DFT results

r2SCAN+rVV10 gives TiVO4 (P21/m) a unit-cell volume of 133.2 Å³, a number of formula units Z of 2 and a volume per atom of 11.10 Å³.
LDA predicts that monoclinic zinc tungstate has a unit-cell volume of 126.9 Å³, a number of atoms in the cell of 12 and a volume per atom of 10.57 Å³.
WC predicts that CdMg$_2$ZnS$_3$Se (Cm) has a unit-cell volume of 370.5 Å³ and a number of formula units Z of 2.
r2SCAN+D3(BJ) gives BaSrCa$_2$O$_2$Te$_2$ (P3m1) a unit-cell volume of 233.0 Å³ and a number of formula units Z of 1.
BEEF-vdW gives Zr$_3$O (P6$_3$22) a unit-cell volume (8 atoms) of 145.3 Å³.
PBEsol predicts that Sr3PdGa5 (P-62m) has a unit-cell volume of 217.9 Å³ and a number of formula units Z of 1.
r2SCAN predicts that BaThTa$_2$O$_8$ (I$\bar{4}$) has a unit-cell volume of 353.8 Å³ and a number of atoms in the cell of 24.
LDA gives α-lithium oxide a unit-cell volume of 94.71 Å³ and a number of atoms in the cell of 12.
r2SCAN predicts that SrZnSb$_3$ (P4/nmm) has a unit-cell volume of 298.7 Å³ and a number of formula units Z of 2.
r2SCAN predicts that MoMnB2 (Amm2) has a unit-cell volume of 76.56 Å³, a number of formula units Z of 2 and a volume per atom of 9.570 Å³.
TM predicts that Pt$_2$AgGa$_2$ (P$\bar{3}$m1) has a unit-cell volume of 84.64 Å³ and a number of formula units Z of 1.
r2SCAN gives BiCoSe$_2$ (R$\bar{3}$m) a unit-cell volume (hexagonal axes, 12 atoms) of 270.6 Å³.
r2SCAN predicts that Ba$_4$ZnIr$_2$O$_{10}$ (Cmc2$_1$) has a unit-cell volume of 1031 Å³ and a number of atoms in the cell of 68.
r2SCAN+U predicts that Rb$_2$KUBr$_8$ (P2/m) has a unit-cell volume of 535.8 Å³, a number of atoms in the cell of 12 and a volume per atom of 44.65 Å³.
r2SCAN gives LaSbS (P4/nmm) a unit-cell volume of 159.9 Å³ and a number of atoms in the cell of 6.
PBEsol gives silicon a unit-cell volume (8 atoms) of 160.4 Å³ and a volume per atom of 20.05 Å³.
r2SCAN predicts that Ag$_2$Ru$_2$O$_7$ (C2/m) has a unit-cell volume of 337.9 Å³ and a number of atoms in the cell of 22.
r2SCAN+rVV10 gives SrGe$_3$Cl$_8$ (Cm) a unit-cell volume (Z = 2) of 665.3 Å³ and a volume per atom of 27.72 Å³.
AM05 predicts that Li$_2$LuBiTe$_4$ (P2/m) has a unit-cell volume (Z = 1) of 224.2 Å³.
r2SCAN predicts that GdPd$_2$P$_2$ (I4/mmm) has a unit-cell volume of 166.3 Å³ and a number of atoms in the cell of 10.
r2SCAN gives BaPdAl$_2$O$_5$ (I2$_1$2$_1$2$_1$) a unit-cell volume (108 atoms) of 1544 Å³.
r2SCAN+rVV10 predicts that IrSn$_2$ (Fm$\bar{3}$m) has a unit-cell volume (12 atoms) of 255.2 Å³.
rigid-ion Morse (force field) predicts that SrZrO3 (R3c) (remark: doubtful) has a unit-cell volume (hexagonal axes) of 423.5 Å³ and a number of formula units Z of 6.
MACE-MPA-0 (machine-learned potential) predicts that Li$_4$Ag$_2$ZnGa (R3m) has a unit-cell volume (hexagonal axes, 24 atoms) of 376.9 Å³.